Computed values

formula & space group & theory & result \\
\hline
Rh-Al compound RhAl5 & Amm2 & PBEsol & volume of the unit cell 181.2 Å³; number of formula units Z 2 \\
Al2S2IBr & Cm & rVV10 & volume of the unit cell 340.5 Å³; number of formula units Z 2 \\
hafnium oxysulfide & P213 & r²SCAN & volume of the unit cell (12 atoms) 183.3 Å³; volume per atom 15.28 Å³ \\
AgCu2Sn4 & C2/m & r²SCAN & volume of the unit cell (14 atoms) 295.2 Å³ \\